According to DFT (r2SCAN), the (110) surface of Ru$_{3}$Sn$_{7}$ (space group Im$\bar{3}$m) (outermost layer half a plane of Sn, subsurface Ru) has a work function φ of 4.32 eV. According to DFT (r2SCAN), the (10$\bar{1}$0) surface of Pt$_{5}$Al$_{2}$O$_{4}$ (space group P$\bar{3}$m1) has a work function φ of 5.16 eV. According to DFT (r2SCAN), the (211) surface of Sc$_{2}$Zn$_{2}$In (space group P4/mbm) has a work function φ of 3.98 eV. At the DFT (r2SCAN) level, a neutral Sb vacancy (site 5 of 6) in a sheet of Sb6S4Se2Te3 (30-atom cell) (remark: doubtful) shows a work function φ of 4.62 eV. At the PBEsol+SOC level, an ultrathin sheet of HfVS$_{2}$Se$_{2}$ (space group Cm) (1L nanosheet) (remark: doubtful) shows a work function φ of 5.65 eV. According to DFT (r2SCAN), the (10$\bar{1}$0) surface of D019 Ti$_{3}$Sn (space group P6$_{3}$/mmc) (slab thickness = 10.1 Å) has a work function φ of 4.34 eV. According to DFT (r2SCAN), the (100) surface of Tm3Al2 (space group P42/mnm) (ending in 2 Al over Tm) has a work function φ of 3.56 eV. At the DFT (r2SCAN) level, the (01$\bar{1}$5) surface of Hf$_{3}$Zr$_{9}$O$_{4}$ (space group R32) shows a work function φ of 3.27 eV. According to DFT (r2SCAN), the (110) surface of Nb$_{2}$FeB$_{2}$ (space group P4/mbm) (outermost layer half a plane of B, subsurface Nb$_{2}$B$_{2}$) has a work function φ of 4.66 eV. According to r2SCAN+rVV10, the (210) surface of YbNiBi (space group F$\bar{4}$3m) has a work function φ of 3.75 eV. According to DFT (r2SCAN), the (211) surface of Zn$_{4}$P$_{6}$N$_{12}$Te (space group I$\bar{4}$3m) (outermost layer half a plane of N, subsurface N) has a work function φ of 5.91 eV. At the DFT (r2SCAN) level, the (20$\bar{1}$) surface of Zr$_{5}$S$_{2}$ (space group C2/c) shows a work function φ of 3.63 eV. At the r2SCAN+rVV10 level, the (010) surface of ThCu$_{5}$Sn (space group Pnma) shows a work function φ of 4.06 eV. At the DFT-PBEsol level, the (110) surface of ScRu$_{2}$Bi (space group Fm$\bar{3}$m) (slab thickness = 4.5 Å) shows a work function φ of 3.54 eV. At the optPBE-vdW level, chlorine on the sulfur site (site 2 of 4) in a sheet of Hf$_{4}$ZrS$_{8}$Te$_{2}$ (1-in-24 replacement) shows a work function φ of 5.12 eV. At the DFT (r2SCAN) level, the (010) surface of Nb$_{5}$B$_{6}$ (space group Cmmm) (outermost layer Nb, subsurface B and B) shows a work function φ of 3.91 eV. At the DFT (r2SCAN) level, the (113) surface of Zr2CoGa8 (space group P4/mmm) (no spin) shows a work function φ of 4.47 eV. According to DFT (r2SCAN), the (311) surface of VIrGe (space group F$\bar{4}$3m) (outermost layer Ir, subsurface Ge) has a work function φ of 4.35 eV. According to HISS+SOC, the (100) surface of ZrNiCuSi$_{2}$ (space group I$\bar{4}$m2) (slab thickness = 7.4 Å) has a work function φ of 4.46 eV. At the DFT-PBEsol level, the (11-22) surface of Hf5CuSn3 (space group P63/mcm) shows a work function φ of 4.03 eV. At the DFT (r2SCAN) level, the (21-30) surface of Ti2MnFe3 (space group P63/mmc) shows a work function φ of 3.84 eV. According to DFT (r2SCAN), the (111) surface of CrB-type ScSi (space group Cmcm) has a work function φ of 4.10 eV. At the DFT (r2SCAN) level, the (10$\bar{1}$1) surface of YHf$_{2}$ (space group P6/mmm) shows a work function φ of 3.62 eV. At the DFT (LDA) level, the (101) surface of TaW4Mo5 (space group P4/mmm) (12.4 Å film) shows a work function φ of 3.70 eV. At the DFT (r2SCAN) level, the (110) surface of TaOsC (space group P4/nmm) shows a work function φ of 4.29 eV. According to DFT (r2SCAN), the (310) surface of MnPd4 (space group I4/m) has a work function φ of 4.76 eV. According to DFT (r2SCAN), the (11$\bar{2}$0) surface of SrCuF$_{6}$ (space group R$\bar{3}$m) (outermost layer 2 F, subsurface SrCuF$_{2}$) (remark: The work function lies outside the usual range, so it may be wrong) has a work function φ of 9.01 eV. According to DFT (r2SCAN), the (10$\bar{1}$1) surface of MgZr$_{2}$C (space group P6$_{3}$/mmc) (outermost layer Zr, subsurface C) has a work function φ of 3.49 eV. According to DFT (r2SCAN), the (10$\bar{1}$1) surface of CePdTl (space group P$\bar{6}$2m) (outermost layer Ce, subsurface Tl) has a work function φ of 2.82 eV. At the DFT (r2SCAN) level, the (105) surface of Ta5VRe4 (space group P4/mmm) shows a work function φ of 4.83 eV. At the DFT (r2SCAN) level, the (10$\bar{1}$0) surface of D019 Mn$_{3}$Ge shows a work function φ of 4.21 eV. According to DFT (r2SCAN), the (101) surface of La$_{5}$Cu$_{4}$Zn (space group P4/mmm) (slab thickness = 14.1 Å) has a work function φ of 3.25 eV.